Simulation summary

DFT (r2SCAN) run on SrYGa3O7 [Cmm2] finished: b-axis electron effective mass = 0.39 m_e, electron effective mass me* along the c direction = 0.41 m_e, electron effective mass along [100] = 0.41 m_e